crystal, symmetry, case, functional, remark, result
stibnite Sb2S3, Pnma, "Cr on Sb's site, site 4c at 0.35 0.25 0.96", HSE06 hybrid DFT, -, "zero-phonon line for hole capture in charge state -1 1.09 eV; relaxation energy E_rel (hole capture, initial charge -1) 0.62 eV; average phonon energy ⟨ħω⟩ for hole trapping at a defect of charge -1 28 meV; HR factor S, lower limit (h⁺ capture, charge state -1) 22.2; classical activation barrier to radiationless hole capture at a centre of charge -1 0.09 eV; peak emission energy E_em for hole capture at charge -1 (if radiative) 0.47 eV"
GeAsS, #52, "O_S center, under the most favorable growth conditions for the defect", r²SCAN+rVV10 with HSE06 band edges, further charges may be stable, "E_f(q = 0, E_F = E_VBM) 0.70 eV"
AgGaSiS4, #82, Ga_Ag center, r²SCAN with HSE06 band edges, -, "zero-phonon line for hole capture in charge state 0 1.78 eV; relaxation energy E_rel (hole capture, initial charge 0) 0.63 eV; average phonon energy ⟨ħω⟩ for hole trapping at a defect of charge 0 30 meV; HR factor S, lower limit (h⁺ capture, charge state 0) 21.2; classical activation barrier to radiationless hole capture at a centre of charge 0 0.53 eV; peak emission energy E_em for hole capture at charge 0 (if radiative) 1.15 eV"
ScMo3B8, #191, -, r2SCAN meta-GGA, -, E_f -0.52 eV atom⁻¹